DFT-HSE06 predicts that Cu2Ga2Se3S (C2) has a minimum first-shell distance around S of 2.306 Å.